Computed values

Cr₃RhP₄ (chromium rhodium phosphide) in Pm by r²SCAN → Drude plasma frequency 1.83 eV, rms electron group velocity at EF 1.86 ×10⁵ m/s, product of electrical resistivity ρ and carrier mean free path λ 30.1 ×10⁻¹⁶ Ω m², ωp,min 1.57 eV, highest plasma frequency ωp in any direction 2.07 eV, resistivity × MFP along the best axis 25.9 ×10⁻¹⁶ Ω m²
ordered HgTe₀.₇₅S₀.₂₅ in R3m by r2SCAN+rVV10 → Drude plasma frequency 0.29 eV, rms electron group velocity at EF 2.06 ×10⁵ m/s, ωp,min 0.19 eV, highest plasma frequency ωp in any direction 0.33 eV
Hf₄ZnGe (hafnium zinc germanide) in P4/mcc by r²SCAN → Drude plasma frequency 3.21 eV, rms electron group velocity at EF 3.01 ×10⁵ m/s, product of electrical resistivity ρ and carrier mean free path λ 15.6 ×10⁻¹⁶ Ω m², ωp,min 2.66 eV, highest plasma frequency ωp in any direction 4.08 eV, resistivity × MFP along the best axis 10.1 ×10⁻¹⁶ Ω m²
theta-CuGa₂ in P4/mmm by r²SCAN → Drude plasma frequency 7.95 eV, rms electron group velocity at EF 12.6 ×10⁵ m/s, product of electrical resistivity ρ and carrier mean free path λ 10.1 ×10⁻¹⁶ Ω m², ωp,min 6.59 eV, highest plasma frequency ωp in any direction 8.55 eV, resistivity × MFP along the best axis 9.00 ×10⁻¹⁶ Ω m²
La₆PtSb₂ (lanthanum platinum antimonide) in P-62m by r2SCAN+rVV10 → Drude plasma frequency 1.62 eV, rms electron group velocity at EF 2.20 ×10⁵ m/s, product of electrical resistivity ρ and carrier mean free path λ 44.5 ×10⁻¹⁶ Ω m², ωp,min 1.43 eV, highest plasma frequency ωp in any direction 1.95 eV, resistivity × MFP along the best axis 32.2 ×10⁻¹⁶ Ω m²
Hf3Mn2Si4 in C2/m by r²SCAN → Drude plasma frequency 1.78 eV, rms electron group velocity at EF 1.96 ×10⁵ m/s, product of electrical resistivity ρ and carrier mean free path λ 33.7 ×10⁻¹⁶ Ω m², ωp,min 1.63 eV, highest plasma frequency ωp in any direction 1.94 eV, resistivity × MFP along the best axis 28.8 ×10⁻¹⁶ Ω m²
Zr3TlIn2 in P4/mmm by r²SCAN → Drude plasma frequency 4.84 eV, rms electron group velocity at EF 5.87 ×10⁵ m/s, product of electrical resistivity ρ and carrier mean free path λ 13.0 ×10⁻¹⁶ Ω m², ωp,min 3.23 eV, highest plasma frequency ωp in any direction 5.47 eV, resistivity × MFP along the best axis 10.5 ×10⁻¹⁶ Ω m²
Li₈InO₆ (lithium indium oxide) in R-3 by r²SCAN → Drude plasma frequency 1.30 eV, rms electron group velocity at EF 1.08 ×10⁵ m/s, product of electrical resistivity ρ and carrier mean free path λ 34.5 ×10⁻¹⁶ Ω m², ωp,min 1.28 eV, highest plasma frequency ωp in any direction 1.30 eV, resistivity × MFP along the best axis 34.5 ×10⁻¹⁶ Ω m²
RhPd2Zn5 in I4/mmm by r²SCAN → Drude plasma frequency 5.52 eV, rms electron group velocity at EF 8.26 ×10⁵ m/s, product of electrical resistivity ρ and carrier mean free path λ 13.8 ×10⁻¹⁶ Ω m², ωp,min 5.51 eV, highest plasma frequency ωp in any direction 5.52 eV, resistivity × MFP along the best axis 13.7 ×10⁻¹⁶ Ω m²
Ca-Pt-Zn compound Ca₃PtZn in P2₁/c by r²SCAN → Drude plasma frequency 2.68 eV, rms electron group velocity at EF 3.45 ×10⁵ m/s, product of electrical resistivity ρ and carrier mean free path λ 25.3 ×10⁻¹⁶ Ω m², ωp,min 2.35 eV, highest plasma frequency ωp in any direction 3.00 eV, resistivity × MFP along the best axis 20.7 ×10⁻¹⁶ Ω m²
Cu₂PdTe₂Se in C2/m by r²SCAN → Drude plasma frequency 2.40 eV, rms electron group velocity at EF 4.33 ×10⁵ m/s, product of electrical resistivity ρ and carrier mean free path λ 38.6 ×10⁻¹⁶ Ω m², ωp,min 1.02 eV, highest plasma frequency ωp in any direction 3.50 eV, resistivity × MFP along the best axis 18.5 ×10⁻¹⁶ Ω m²
Zr₃InC (zirconium indium carbide) in Cmcm by r²SCAN → Drude plasma frequency 3.71 eV, rms electron group velocity at EF 4.05 ×10⁵ m/s, product of electrical resistivity ρ and carrier mean free path λ 15.3 ×10⁻¹⁶ Ω m², ωp,min 2.22 eV, highest plasma frequency ωp in any direction 5.09 eV, resistivity × MFP along the best axis 8.67 ×10⁻¹⁶ Ω m²
Y-Ni-Al compound Y₃Ni₄Al₂ in C2/m by r²SCAN → Drude plasma frequency 3.58 eV, rms electron group velocity at EF 3.85 ×10⁵ m/s, product of electrical resistivity ρ and carrier mean free path λ 16.0 ×10⁻¹⁶ Ω m², ωp,min 2.59 eV, highest plasma frequency ωp in any direction 4.67 eV, resistivity × MFP along the best axis 10.3 ×10⁻¹⁶ Ω m²
L10 FePd by r²SCAN → Drude plasma frequency 6.89 eV, rms electron group velocity at EF 6.42 ×10⁵ m/s, product of electrical resistivity ρ and carrier mean free path λ 7.92 ×10⁻¹⁶ Ω m², ωp,min 6.78 eV, highest plasma frequency ωp in any direction 7.11 eV, resistivity × MFP along the best axis 7.70 ×10⁻¹⁶ Ω m²
Ag₃Bi₂SnTe₆ (silver bismuth tin telluride) in C2/m by r2SCAN+rVV10 → Drude plasma frequency 2.79 eV, rms electron group velocity at EF 7.02 ×10⁵ m/s, product of electrical resistivity ρ and carrier mean free path λ 45.4 ×10⁻¹⁶ Ω m², ωp,min 2.56 eV, highest plasma frequency ωp in any direction 3.14 eV, resistivity × MFP along the best axis 37.1 ×10⁻¹⁶ Ω m²
Mg-Fe-Pd compound Mg₂FePd₉ in P4/mmm by r²SCAN → Drude plasma frequency 4.77 eV, rms electron group velocity at EF 3.92 ×10⁵ m/s, product of electrical resistivity ρ and carrier mean free path λ 10.7 ×10⁻¹⁶ Ω m², ωp,min 4.26 eV, highest plasma frequency ωp in any direction 5.01 eV, resistivity × MFP along the best axis 9.60 ×10⁻¹⁶ Ω m²